Simulation summary

Task: estimate the DFT-r2SCAN result for Pd$_{3}$Pt$_{7}$ (C2/m).
Answer: magnetisation 0.18 T and spin polarisation at Fermi level -19 %